First-principles data

We ran r²SCAN on tetragonal Li<sub>2</sub>VPN<sub>4</sub> (I-4) and found that its mean electron mass is 1.30 electron masses.
We ran r²SCAN on cubic BaSrScTiO<sub>6</sub> (F-43m) and found that its calculated band gap is 0.0 eV.
When orthorhombic strontium zirconate (Pnma) is calculated with r²SCAN, the lattice thermal conductivity along a at 600 K by the Boltzmann equation in r2SCAN is 2.17 W/(m K), the lattice thermal conductivity along b at 600 K by the Boltzmann equation in r2SCAN is 2.23 W/(m K), the lattice thermal conductivity along c at 600 K by the Boltzmann equation in r2SCAN is 2.19 W/(m K), the free path beyond which half of the heat is carried at 600 K by the Boltzmann equation in r2SCAN is 7.8 nm, the mean lattice thermal conductivity with one isotope of each element at 600 K by the Boltzmann equation in r2SCAN is 2.21 W/(m K) and the share of the heat-carrying phonons' scattering that is by four-phonon collisions at 600 K by the Boltzmann equation in r2SCAN is 19.0 %.
We ran r²SCAN on trirutile LiTaWO<sub>6</sub> and found that its volume is 11 Å³ per atom.
When a substitutional Zn impurity at the Pd site in orthorhombic PdSn<sub>5</sub> (Fmmm) (1 in 4) is calculated with r²SCAN, the density of states within about 0.4 eV of the Fermi level is 0.413 states/eV per atom.
When TiTaNi2Al4 (Pmm2) is calculated with HSE03+SOC, the density of states within about 0.2 eV of the Fermi level is 0.456 states/eV per atom.
We ran PET-MAD-S 1.6 (machine-learned potential) on orthorhombic HfZrCN (Pmn2<sub>1</sub>) and found that its energy of formation is -1.1 eV per atom.
We ran r2SCAN + SOC on monoclinic Na<sub>5</sub>GaGe<sub>2</sub> (P2<sub>1</sub>/m) (remark: The undoped crystal's own electrons and holes change the coefficient by 10 μV/K or more up to 10¹⁹ per cm³ at 600 K and up to 10²⁰ at 900 K, and the second set's often at heavier doping and lower temperature too. Those values, of which some even have their sign reversed, hang on the gap, and on giving electrons and holes the same relaxation time. r2SCAN usually makes a gap too narrow. HSE06 gives these bands a gap of 0.38 eV) and found that its undoped carriers of each sign (300 K) is 3.5e+15 per cm³, its undoped carriers of each sign (600 K) is 7.2e+17 per cm³ and its undoped carriers of each sign (900 K) is 7.6e+18 per cm³.
We ran HSEsol on rhombohedral ZrCoSi<sub>2</sub> (R-3m) and found that its bulk modulus is 188 GPa.
When K3Na3CuBr8 (C2/m) is calculated with r2SCAN+rVV10, the hole mass (along b) is 1.8 m_e.
When the (010) surface of LaO(O2) (Cmcm) is calculated with r²SCAN, the surface ionization energy is 5.4 eV.
When a substitutional Si impurity at the La site adjacent to a substitutional Zr impurity at the La site in hexagonal lanthanum oxide is calculated with HSE06, the binding energy (positive if they attract) (Fermi level at mid-gap) is 0.30 eV.